crystal; symmetry; system; theory; remark; result
CsFeI3; C2/c; -; r2SCAN+U+rVV10; -; "K/μ 2.63; longitudinal sound velocity 2.22 km/s; speed of sound (transverse waves) 1.11 km/s; average elastic wave velocity vm 1.25 km/s; Debye temperature 110 K; amorphous limit of the lattice thermal conductivity 0.22 W/(m·K)"
monoclinic Cu2ScO4; C2/c; -; r2SCAN; -; "effective mass of holes at 13° to the c-axis 7.4 m_0; hole effective mass at 13° from the normal to the bc plane 22 m_0; hole eff. mass (b direction) 45 m_0"
SiO2-Li2O-Al2O3 glass (molar ratio 69.3:19:11.8); -; -; r2SCAN+rVV10; a learned potential made the glass; "density 2.454 g/cm3; modulus of elasticity in tension 78.036 GPa; mean number of nearest neighbours around a cation 4.000; mean nearest-neighbour bond distance 1.759 Å; per-atom formation energy -2.923 eV atom⁻¹"
orthorhombic Zr2C; Pnma; -; r2SCAN; -; "unscreened Drude plasma energy 3.01 eV; unscreened plasma energy (minimum over polarisation directions) 2.66 eV; lowest plasmon energy 16.32 eV; absorptance averaged over the solar spectrum in the opaque limit 51 %; luminous transmittance T_lum for a 10 nm thin film 39 %; energy width ΔE of the hyperbolic window 0.00 eV"
rhombohedral CaSbO3; R-3; -; r2SCAN; -; formation energy from the elements -2.24 eV atom⁻¹
rhombohedral YAgO2; R-3m; -; r2SCAN; -; calculated bandgap 1.66 eV
cubic NbO; Pm-3m; neutral V_Nb; r2SCAN with the RPA's correction; -; RPA-corrected niobium vacancy formation energy 1.83 eV
cubic NaCl (110) on top of cubic Cu3NbS4 (110), coincidence cell 2; -; -; r2SCAN+rVV10; -; shortest distance across the interface 2.20 Å
hexagonal BaGaAsO; P6_3mc; at 300 K; r2SCAN; -; "lattice thermal conductivity (kL) 6.3 W/(m·K); isotopically pure κph 6.3 W/(m·K); phonon thermal conductivity for a grain size of 100 nm 4.2 W/(m·K); lattice thermal diffusivity 3.9 mm²/s; constant-volume heat capacity 1.63 MJ/(m³ K); heat-capacity-weighted anharmonic phonon linewidth as a percentage of frequency 1.1"
orthorhombic SrAg; Pnma; (001) surface, terminated by a half-occupied layer of SrAg over SrAg, SrAg, SrAg and SrAg; r2SCAN; -; "outward relaxation of surface Ag atoms relative to the slab center -0.28 Å; outward relaxation of surface Sr atoms relative to the slab center -0.05 Å"
monoclinic Mn2Fe; Cm; -; r2SCAN; -; "single-crystal elastic constant C11 178 GPa; single-crystal elastic constant C12 67.4 GPa; single-crystal elastic constant C13 36.5 GPa; single-crystal elastic constant C22 126 GPa; single-crystal elastic constant C23 89.6 GPa; single-crystal elastic constant C33 168 GPa"
monoclinic La2OS2; P2_1/c; at 300 K; r2SCAN; -; "lattice thermal conductivity (kL) 3.3 W/(m·K); isotopically pure κph 3.3 W/(m·K); phonon thermal conductivity for a grain size of 100 nm 2.2 W/(m·K); lattice thermal diffusivity 2.0 mm²/s; constant-volume heat capacity 1.66 MJ/(m³ K); heat-capacity-weighted anharmonic phonon linewidth as a percentage of frequency 2.0"
trigonal Ba2Cu2AlF11; P3_2; -; r2SCAN; -; "shortest Al–F bond length 1.77 Å; shortest Cu–F bond length 1.88 Å; shortest Ba–F bond length 2.66 Å"
monoclinic Sr5Ga6O14; P2_1/c; (010) surface, terminated by a half-occupied layer of Sr2Ga2O4 over O; r2SCAN; -; calculated Eg,surf 3.23 eV
orthorhombic W2IrNi; Pmm2; -; SOGGA11; doubtful: differences from other cells or methods may come from unequal k-meshes, smearings or other settings; lowest optical-branch frequency at the BZ center (negative for an imaginary mode) 86.48 cm⁻¹
monoclinic Ba5Bi2O10; Cc; excess electron self-trapped as a small polaron; r2SCAN; -; "stabilisation energy of the self-trapped state 0.60 eV; level depth from the CBM (E_CBM − E) 1.51 eV; distortion energy E_dist 0.91 eV"
orthorhombic SrAl2S4; Fddd; -; r2SCAN; -; "single-crystal elastic constant C44 18.2 GPa; single-crystal elastic constant C55 22.6 GPa; single-crystal elastic constant C66 32.0 GPa"
Sr-hardystonite (Sr2ZnSi2O7); -; -; r2SCAN; -; largest principal value of the lattice thermal conductivity tensor at 300 K calculated with the r²SCAN functional 2.49 W/(m·K)
monoclinic K2HfCl2F4; C2/m; -; r2SCAN; -; "average partial charge on potassium by Bader partitioning 0.90 e; average partial charge on hafnium by Bader partitioning 2.79 e; average partial charge on chlorine by Bader partitioning -0.74 e; average partial charge on fluorine by Bader partitioning -0.78 e"
triclinic BaCuCo2Cl8; P-1; -; r2SCAN+U+rVV10; -; "convex hull distance ΔE_hull 71 meV per atom; density 3.56 g/cm3"
tetragonal Ba2Au3Se2Te2; I4/mmm; -; r2SCAN; -; average volume per atom 32.9 A^3/atom
Sr2VO4Cl; Pbcm; -; r2SCAN; -; "modulus of rigidity (G) 33.4 GPa; modulus of elasticity in tension 83.3 GPa; transverse contraction ratio 0.25; density 3.83 g/cm3; bulk modulus B 54.7 GPa; universal elastic anisotropy (AU) 0.40"
monoclinic Bi3InMo2O12; C2/c; F_O, site 8f at 0.05 0.29 0.53; r2SCAN with HSE06 band edges; further charges may be stable; emission bandwidth at 300 K for hole capture by a center of charge 0 0.62 eV
EuYNi2Ge4; Amm2; -; r2SCAN; -; "partial DOS of Eu 5d states at EF per eV and Eu atom 0.35; partial DOS of Eu 4f states at EF per eV and Eu atom 1.08; partial DOS of Y 4d states at EF per eV and Y atom 0.46; partial DOS of Ni 3d states at EF per eV and Ni atom 0.49; partial DOS of Ge 4s states at EF per eV and Ge atom 0.053; partial DOS of Ge 4p states at EF per eV and Ge atom 0.24"